Calculated properties

crystal  symmetry  system  method  result  lab value
MnHf3Se6  R-3  -  r²SCAN  E_hull 8 meV atom⁻¹; cohesive energy 5.14 eV per atom; DOS(EF) 0.30 per eV per atom; bare Sommerfeld coefficient 7.1 mJ/(mol K²); D_calc 7.71 g/cc; E_form (SOC) -1.388 eV per atom  -
EuAl  Pmmn  -  r²SCAN  E_hull 0.0 meV atom⁻¹; cohesive energy 3.24 eV per atom; DOS(EF) 0.72 per eV per atom; bare Sommerfeld coefficient 3.40 mJ/(mol K²); D_calc 5.51 g/cc  -
12R-Mn₃CeBa₄O₁₂  -  -  r2SCAN+U  CV,m at 50 K 88 J/(mol K); CV,m at 100 K 192 J/(mol K); CV,m at 200 K 330 J/(mol K); CV,m at 298 K 400 J/(mol K); CV,m at 600 K 470 J/(mol K); CV,m at 1000 K 488 J/(mol K)  -
AlB2-type NbB₂  -  (101̄0)-plane biaxial strain: -0.8%  PBEsol+DMFT  electronic heat capacity coefficient 2.655 mJ/(mol K²)  unstrained NbB2 (P6/mmm): Sommerfeld coefficient = 2.331 mJ/(mol K²)
FeCo₅S₈  F4̄3m, no. 216  -  r²SCAN  entropy of lattice vibrations at 50 K 13 J/(mol K); entropy of lattice vibrations at 100 K 63 J/(mol K); entropy of lattice vibrations at 200 K 197 J/(mol K); entropy of lattice vibrations at 298 K 309 J/(mol K); entropy of lattice vibrations at 600 K 535 J/(mol K); entropy of lattice vibrations at 1000 K 708 J/(mol K)  -
NiAsSe  Pmn2₁, no. 31  -  PBEsol+DMFT  electronic heat capacity coefficient 5.661 mJ/(mol K²)  -
Fe5Ga2Si  I4/mmm  -  r²SCAN  E_hull 46 meV atom⁻¹; cohesive energy 4.33 eV per atom; DOS(EF) 0.54 per eV per atom; bare Sommerfeld coefficient 10.24 mJ/(mol K²); D_calc 7.58 g/cc  -
GaFeB  Cmmm, no. 65  -  PET-OMat, harmonic, on a structure that the potential relaxed and DFT didn't  upper-to-lower edge frequency ratio of the lowest phonon band gap (machine-learning potential, 1 if no gap) 1.41; EZP (ML potential) 60.3 meV atom⁻¹; vibrational entropy at 298 K from a machine-learning potential 67.8 J/(mol K)  -
CaNb2O6  C2/m  -  r²SCAN  CV,m at 50 K 23.4 J/(mol K); CV,m at 100 K 72.0 J/(mol K); CV,m at 200 K 135.9 J/(mol K); CV,m at 298 K 169.2 J/(mol K); CV,m at 600 K 206.1 J/(mol K); CV,m at 1000 K 217.8 J/(mol K)  CaNb2O6 (Pbcn): heat capacity = 171.8 J/(mol K) (298.15 K)
AlNi₂La₅  I4/mcm, no. 140  -  r²SCAN  E_hull 48 meV atom⁻¹; cohesive energy 4.31 eV per atom; DOS(EF) 0.81 per eV per atom; bare Sommerfeld coefficient 15.36 mJ/(mol K²); D_calc 6.34 g/cc  -
Al₂La  Imma, no. 74  -  r²SCAN  E_hull 56 meV atom⁻¹; cohesive energy 4.19 eV per atom; DOS(EF) 0.67 per eV per atom; bare Sommerfeld coefficient 4.77 mJ/(mol K²); D_calc 4.43 g/cc  Al2La (Fd-3m): density = 4.74 g/cm³ (X-ray density); Al2La (cubic Laves, Fd-3m): Sommerfeld coefficient = 11.01 mJ/(mol K²) (specific heat)
Ga₄Co₈Nb₃Ta  Pm3̄m, no. 221  -  PBEsol+DMFT  electronic heat capacity coefficient 99.31 mJ/(mol K²)  -
V₁₇Zr₂  R3̄m, no. 166  -  r²SCAN  E_hull 111 meV atom⁻¹; cohesive energy 4.67 eV per atom; DOS(EF) 0.88 per eV per atom; bare Sommerfeld coefficient 39.5 mJ/(mol K²); D_calc 6.18 g/cc  -
Ag₆Cu₂Ti  Immm, no. 71  -  PBEsol+DMFT  electronic heat capacity coefficient 28.557 mJ/(mol K²)  -
Ti₂ScN₃  Immm, no. 71  -  r2SCAN, harmonic  upper bound over lower bound of the lowest forbidden phonon frequency range (DFT-r2SCAN, 1 if there is none) 1.07; r2SCAN zero-point vibrational energy 73.1 meV atom⁻¹; r2SCAN vibrational entropy at 298 K 88.8 J/(mol K)  -
Sc₂La₂Si₂C  I4/mmm, no. 139  -  r²SCAN  E_hull 0.0 meV atom⁻¹; cohesive energy 5.54 eV per atom; DOS(EF) 0.08 per eV per atom; bare Sommerfeld coefficient 1.40 mJ/(mol K²); D_calc 4.52 g/cc  -